rhombohedral Lu2VNiO6 [R-3, No. 148] / DFT-r2SCAN (remark: another spin order may be lower) / magnetic moment per formula unit 3.0 μB
MgBeC [P4/nmm] / r²SCAN+rVV10 / total spin moment 0.00 μB/formula unit
orthorhombic PtPdNi2 [Pmmm, No. 47] / DFT (LDA) / net moment per formula unit 2.10 μB
rhombohedral Y2Ti4O11 [R-3c, No. 167] / DFT-r2SCAN / total magnetic moment 0.00 μB/formula unit
trigonal Fe2Al3 [P-3m1, No. 164] / DFT-r2SCAN / magnetic moment 0.00 μB per formula unit
rhombohedral CaTiO3 [R-3, No. 148] / r²SCAN+U / magnetic moment 0.00 μB per formula unit
CsTaSe3 [P63mc] / DFT-r2SCAN / net magnetic moment 0.00 μB/formula unit
Co3NCl2I [Pm] / rVV10 (remark: doubtful: two programs disagree under rVV10; another spin order may be lower) / total spin moment 1.13 μB per formula unit
Sc2Si2O7 [P21/c] / r²SCAN+rVV10 / net magnetisation 0.00 μB per formula unit
rhombohedral Ag4P3 [R32, No. 155] / r²SCAN+rVV10 / total spin moment 0.00 μB per formula unit
tetragonal SmBi2O4Br [P4/mmm, No. 123] / r²SCAN+D4 (remark: 4f moments left out) / total spin moment per formula unit 0.00 μB
trigonal Cs4AsO3 [P-3m1, No. 164] / r²SCAN+rVV10 (remark: the magnetic order is undecided) / net magnetic moment 0.5 μB/formula unit